vdW-DF-cx gives orthorhombic Cs2CuNbSe4 (cesium copper niobium selenide) (Fddd, #70) a cell volume (64 atoms) of 2079 Å³ and a volume per atom of 32.49 Å³.